We ran GGA-PBEsol on BAl3N3P [Amm2, #38] and found that its cell volume (Z = 2) is 177.8 Å³.
When lorándite TlAsS2 is calculated with DFT-LDA, the cell volume (Z = 8) is 750.1 Å³.